Formula  Symmetry  System  Theory  Highest long-lived on-site d-electron moment in the paramagnetic (PM) phase [μ_B]  Largest instantaneous d-shell magnetic moment [μ_B]
LiNbCoAl  F$\bar{4}$3m, No. 216  -  PBEsol+DMFT  0.037  1.761
ZrTi$_2$SnS$_8$  P2/m, No. 10  neutral native Sn interstitial, 24-atom supercell  PBEsol+DMFT  0.248  1.479